DFT (r2SCAN) run on Ni2CuZn (P4/mmm) finished: Fermi-level DOS projected onto Ni 3d orbitals (per eV per Ni atom) = 0.85, Fermi-level DOS projected onto Cu 3d orbitals (per eV per Cu atom) = 0.15, Fermi-level DOS projected onto Zn 3d orbitals (per eV per Zn atom) = 0.019
DFT (r2SCAN) run on Ba2In3Ga (Cm) (remark: metallic, and in good metals electrons carry most of the heat) finished: ratio of bulk modulus to shear modulus = 1.37, P-wave velocity VP = 3.36 km/s, S-wave velocity VS = 2.04 km/s, average elastic wave velocity vm = 2.26 km/s, characteristic Debye temperature Θ = 214 K, lower limit of lattice thermal conductivity = 0.42 W/(m K)